Computed values

Formula, Symmetry, Theory, Remark, Net moment per formula unit [μB]
EuGeSi3O9, "P-6c2, no. 188", PBE+U, another spin order may be lower, 7.0